r2SCAN gives ZnCd5Te6 in P31m a unit cell volume of 408.8 Å³ and a number of atoms in the cell of 12.
r2SCAN gives Ru2AcGe2 in Pnma a unit cell volume of 413.2 Å³ and a number of atoms in the cell of 20.
r2SCAN predicts that Cr2Er2C3 in C2/m has a unit cell volume of 183.4 Å³ and a number of atoms in the cell of 14.
MACE-MPA-0 (machine-learned potential) predicts that YCaNO in P4/mmm has a unit cell volume of 58.05 Å³, a number of formula units Z of 1 and a volume per atom of 14.51 Å³.
r2SCAN gives Y2PdPt in Fm-3m a unit cell volume (16 atoms) of 339.5 Å³ and a volume per atom of 21.22 Å³.
rVV10 gives lead orthogermanate in P1 a unit cell volume of 236.9 Å³ and a number of atoms in the cell of 14.
LDA predicts that Sc3GaO in Pm-3m has a unit cell volume of 76.95 Å³ and a number of formula units Z of 1.
r2SCAN gives HgSr2Li2 in I4/mmm a unit cell volume (10 atoms) of 318.6 Å³.